compound & space group & functional & result \\
\hline
NiCo$_{3}$Y$_{2}$Si$_{4}$ & C222 & PET-OMat-S (machine-learned potential) & volume of the unit cell (Z = 2) 294.4 Å³; volume per atom 14.72 Å³ \\
Mg$_{2}$GeSiN$_{4}$ & P2$_{1}$ & GGA-PBEsol & volume of the unit cell 179.1 Å³; number of formula units Z 2 \\
Ta2RuNiSn2 & I-42d & MACE-MPA-0 (machine-learned potential) & volume of the unit cell 451.0 Å³; number of atoms in the cell 24; volume per atom 18.79 Å³ \\
Pt$_{3}$Rb$_{4}$S$_{5}$ & R3c & r²SCAN & volume of the unit cell (hexagonal axes) 4054 Å³; number of formula units Z 12; volume per atom 28.15 Å³ \\
CsLaPbF6 & P3 & r²SCAN & volume of the unit cell 154.2 Å³; number of formula units Z 1 \\
Hg$_{3}$SSe$_{2}$ & P31m & HSE & volume of the unit cell (12 atoms) 339.5 Å³ \\
PdOs$_{4}$Re$_{3}$ & P$\bar{6}$m2 & GGA-PBE & volume of the unit cell 116.2 Å³; number of atoms in the cell 8; volume per atom 14.53 Å³ \\
Sr$_{3}$Cu$_{3}$P$_{4}$O$_{16}$ & C2/c & r2SCAN+U & volume of the unit cell 1376 Å³; number of atoms in the cell 104 \\